- AuK₅I₂Br₂ (Cm, no. 8): DFT (r2SCAN) mean bond length at the I site for 6-fold coordination 3.492 Å, mean bond length at the Br site for 6-fold coordination 3.346 Å